Computed values

1. amorphous TiO2, Mn on Ti's site, mean over sites: HSE06 (remark: this method failed its lab check; a learned potential made the glass) (0/-) thermodynamic transition level above the valence band edge 2.01 eV, (0/-) thermodynamic transition level below the conduction band edge 2.24 eV, (-/2-) thermodynamic transition level above the valence band edge 2.97 eV, (-/2-) thermodynamic transition level below the conduction band edge 1.27 eV